Calculated properties

1. cubic Cs₂MnFe(CN)₆ (cesium manganese ferrocyanide) (space group Fm3̄m): DFT-r2SCAN shear modulus 14.1 GPa, Young's modulus of elasticity 38.9 GPa, Poisson coefficient 0.38, density ρ 3.07 g cm⁻³, bulk modulus −V(∂P/∂V) 54.7 GPa, universal anisotropy index (5G_V/GR + KV/KR − 6) 6.0
2. tetragonal LuVGe (space group I4/mmm): DFT-r2SCAN shear modulus 66 GPa, Young's modulus of elasticity 160 GPa
3. cubic Ca₃MgO (space group Pm3̄m): DFT-r2SCAN shear modulus 25 GPa, Young's modulus of elasticity 63 GPa
4. Fe3CrO6 (space group Ia-3): r²SCAN+U shear modulus 88 GPa, Young's modulus of elasticity 231 GPa
5. Rb2PdCr2Te2Se2 (space group Fmm2): r²SCAN+rVV10 shear modulus 11 GPa, Young's modulus of elasticity 28 GPa
6. Ca3Mg2Cu2As4 (space group P-3m1): DFT-r2SCAN shear modulus 44.8 GPa, Young's modulus of elasticity 109 GPa, Poisson coefficient 0.21, density ρ 4.23 g cm⁻³, bulk modulus −V(∂P/∂V) 61.2 GPa, universal anisotropy index (5G_V/GR + KV/KR − 6) 0.16
7. trigonal ordered Cs₀.₅Na₀.₅FeI₄ (space group P3̄): r²SCAN+U+rVV10 shear modulus 6.2 GPa, Young's modulus of elasticity 16.0 GPa, Poisson coefficient 0.28, density ρ 4.36 g cm⁻³, bulk modulus −V(∂P/∂V) 12.1 GPa, universal anisotropy index (5G_V/GR + KV/KR − 6) 0.05
8. monoclinic C₇H₁₂Cl₆N₆O₆ (space group C2): r²SCAN+rVV10 shear modulus 8.3 GPa, Young's modulus of elasticity 21.7 GPa, Poisson coefficient 0.31, density ρ 1.90 g cm⁻³, bulk modulus −V(∂P/∂V) 16.3 GPa, universal anisotropy index (5G_V/GR + KV/KR − 6) 4.8
9. monoclinic Sc₂CoGeSi (space group C2/m): DFT-r2SCAN shear modulus 78 GPa, Young's modulus of elasticity 190 GPa
10. GeSiSe3 (space group C2/m): r²SCAN+rVV10 shear modulus 16 GPa, Young's modulus of elasticity 40 GPa
11. cubic NiZnP (space group F4̄3m): DFT-r2SCAN shear modulus 25.8 GPa, Young's modulus of elasticity 72.9 GPa, Poisson coefficient 0.42, density ρ 6.39 g cm⁻³, bulk modulus −V(∂P/∂V) 144 GPa, universal anisotropy index (5G_V/GR + KV/KR − 6) 0.10
12. rhombohedral Cs₂SrP₂O₆ (space group R3̄m): DFT-r2SCAN shear modulus 32.1 GPa, Young's modulus of elasticity 82.2 GPa, Poisson coefficient 0.28, density ρ 4.37 g cm⁻³, bulk modulus −V(∂P/∂V) 61.4 GPa, universal anisotropy index (5G_V/GR + KV/KR − 6) 0.40
13. monoclinic PtHfS₄ (space group P2/m): r²SCAN+rVV10 shear modulus 24 GPa, Young's modulus of elasticity 59 GPa
14. monoclinic Fe₂O₂(TeO₃) (space group P2₁/c): r²SCAN+U shear modulus 57.9 GPa, Young's modulus of elasticity 146 GPa, Poisson coefficient 0.26, density ρ 5.25 g cm⁻³, bulk modulus −V(∂P/∂V) 102 GPa, universal anisotropy index (5G_V/GR + KV/KR − 6) 0.26
15. WSe2 (space group P63mc): r²SCAN+rVV10 shear modulus 30.8 GPa, Young's modulus of elasticity 76.7 GPa, Poisson coefficient 0.25, density ρ 9.07 g cm⁻³, bulk modulus −V(∂P/∂V) 35.4 GPa, universal anisotropy index (5G_V/GR + KV/KR − 6) 8.4; vs measured: WSe2 (P63/mmc): Young's modulus 258.6 GPa (monolayer), bulk modulus 72 GPa; WSe2 (hexagonal, P63/mmc): density 9 g/cm³
16. tetragonal ordered Ta₀.₈Nb₀.₂Ir (space group P4/mmm): DFT-r2SCAN shear modulus 114 GPa, Young's modulus of elasticity 303 GPa, Poisson coefficient 0.33, density ρ 18.6 g cm⁻³, bulk modulus −V(∂P/∂V) 291 GPa, universal anisotropy index (5G_V/GR + KV/KR − 6) 0.79